Simulation summary

Formula & Space group & Functional & Result \\
\hline
Zn$_{2}$PbK$_{2}$Se$_{4}$ & C2/m & r2SCAN+rVV10 & cell volume (18 atoms) 490.3 Å³ \\
Ru$_{2}$MgSi & Fm-3m & DFT (r2SCAN) & volume of the unit cell 210.6 Å³; number of atoms in the cell 16 \\
Sr2CaIn4O9 & R32 & hybrid DFT (HSE06) & volume of the conventional unit cell (hexagonal axes, 48 atoms) 693.1 Å³; volume per atom 14.44 Å³ \\
AgIn2N & P4/mmm & DFT-PBEsol & cell volume (Z = 1) 95.18 Å³ \\
1T-TaTe2 & P-3m1 & BEEF-vdW & volume of the conventional unit cell (Z = 1) 86.11 Å³ \\
NbZn2Ag & P4/mmm & PET-OMAD-S (machine-learned potential) & cell volume (4 atoms) 61.34 Å³ \\
Al$_{2}$InP$_{2}$Sb & Cm & DFT-PBEsol & conventional cell volume (Z = 2) 295.0 Å³ \\
InSrBa & F-43m & PET-MAD-S 1.6 (machine-learned potential) & unit cell volume (12 atoms) 587.2 Å³; volume per atom 48.93 Å³ \\
HfRuCoAl & F-43m & mBEEF & volume of the conventional unit cell (Z = 4) 223.8 Å³; volume per atom 13.99 Å³ \\
L12 Fe$_{3}$Pd & - & PET-OMat-S (machine-learned potential) & unit cell volume 51.71 Å³; number of atoms in the cell 4 \\
Sn$_{3}$Ag$_{4}$Se$_{5}$ & R-3m & DFT-PBE & unit-cell volume (hexagonal axes, 36 atoms) 910.1 Å³ \\
BiNiO$_{4}$ & I4$_{1}$md & DFT (r2SCAN) & unit cell volume (24 atoms) 279.9 Å³ \\